Simulation summary

MgFe2PdO6 in R3 was studied in r2SCAN+U and HSE06, where its C$_{15}$ equals 12.1 GPa.
CoNb$_2$S$_4$ in No. 58 was studied in DFT-r2SCAN, where its C$_{44}$ equals 67.2 GPa, its C$_{55}$ equals 78.7 GPa and its C$_{66}$ equals 67.6 GPa.